1. BiRu₂AlO₆ (bismuth ruthenium aluminum oxide) (R3): DFT (PBE) unit-cell volume (hexagonal axes) 347.6 Å³, number of formula units Z 3, volume per atom 11.59 Å³
2. HfWO5 (Cc): DFT (PBE) unit-cell volume 356.3 Å³, number of atoms in the cell 28
3. Cs₂CaH₂F₂ (I4/mmm): BEEF-vdW unit-cell volume 340.5 Å³, number of atoms in the cell 14
4. C₂₆H₄₀O₂ (P1̄): r2SCAN+rVV10 unit-cell volume 528.4 Å³, number of atoms in the cell 68
5. Sc-Pd-Ga compound ScPd₂Ga₃ (P6/mmm): DFT (r2SCAN) unit-cell volume (6 atoms) 98.76 Å³, volume per atom 16.46 Å³
6. Tb2RuAl3 (R-3m): DFT (PBE) unit-cell volume (hexagonal axes, 18 atoms) 348.7 Å³
7. La-Cu-Zn compound La₂CuZn (Pmm2): DFT (PBEsol) unit-cell volume (Z = 1) 92.34 Å³
8. Au-Ag-Sn compound Au₂AgSn (P6̄m2): DFT (PBEsol) unit-cell volume 84.47 Å³, number of formula units Z 1
9. Ti-Pt compound Ti₂Pt₃ (Cmcm): EAM (force field) unit-cell volume 319.0 Å³, number of formula units Z 4
10. In₈N₅P₃ (P3m1): DFT (PBE) unit-cell volume (Z = 1) 312.7 Å³
11. InSbSeTe₂ (C2/m): r2SCAN+D4 unit-cell volume 616.8 Å³, number of atoms in the cell 20
12. Sn2WMoS8 (Pmm2): rVV10 unit-cell volume 260.4 Å³, number of atoms in the cell 12
13. V₃Te (vanadium telluride) (Pm3̄m): DFT (r2SCAN) unit-cell volume 59.85 Å³, number of atoms in the cell 4
14. Al4PAsSb2 (Cm): DFT (PBEsol) unit-cell volume 405.1 Å³, number of atoms in the cell 16
15. V2Pd8In (C2/m): DFT (r2SCAN) unit-cell volume (22 atoms) 333.1 Å³, volume per atom 15.14 Å³
16. C4H10Se (P1): PET-OMat-S+D3(BJ) (machine-learned potential) unit-cell volume 283.8 Å³, number of formula units Z 2
17. NaCl-type gallium phosphide: GFN1-xTB (tight binding) unit-cell volume (8 atoms) 149.2 Å³
18. SnSi₂O₆ (C2): DFT (PBEsol) unit-cell volume (Z = 2) 253.9 Å³
19. Mg-Pd-Al compound Mg₂PdAl (P6₃/mmc): EAM (force field) unit-cell volume 160.5 Å³, number of formula units Z 2, volume per atom 20.06 Å³
20. B2 CoAl (Pm-3m): DFT (r2SCAN) unit-cell volume (2 atoms) 22.50 Å³
21. Sr5Bi2O2 (Ima2): hybrid DFT (HSE06) unit-cell volume (Z = 4) 1092 Å³, volume per atom 30.32 Å³
22. InGaTeS₂ (Cmc2₁): BEEF-vdW unit-cell volume 557.1 Å³, number of formula units Z 4
23. VRu₂Si (vanadium ruthenium silicide) (Fm3̄m): LAK (remark: not the ground state) unit-cell volume 211.6 Å³, number of atoms in the cell 16
24. Y2Pd5PtSi (Cm): PET-MAD-S 1.6 (machine-learned potential) unit-cell volume (18 atoms) 316.7 Å³
25. Hf₃SnO₈ (hafnium tin oxide) (P1): PBE0 unit-cell volume 139.8 Å³, number of formula units Z 1
26. lautite (CuAsS): hybrid DFT (HSE06) unit-cell volume (Z = 4) 235.7 Å³
27. Y₂HfZrO₇ (yttrium hafnium zirconium oxide) (Cm): DFT (r2SCAN) unit-cell volume 592.5 Å³, number of atoms in the cell 44
28. Sr₃Ag₂Zn₂P₄ (strontium silver zinc phosphide) (P3̄m1): DFT (PBEsol) unit-cell volume (Z = 1) 237.5 Å³
29. Mn₃Rh₂Se₈ (manganese rhodium selenide) (C2/m): DFT (PBEsol) (remark: not the ground state) unit-cell volume 535.0 Å³, number of formula units Z 2
30. Mo-Nb-Pd compound MoNb₆Pd (I4/mmm): TM unit-cell volume 274.2 Å³, number of atoms in the cell 16
31. demicheleite-(Cl) (bismuth sulfochloride): CHGNet 0.3.0+D3(BJ) (machine-learned potential) (remark: doubtful: it relaxed to a cell whose proportions differ from the given one's by over 8%) unit-cell volume 282.8 Å³, number of atoms in the cell 12
32. AsP₃S₄ (R3m): r2SCAN+D4 unit-cell volume (hexagonal axes, Z = 3) 669.6 Å³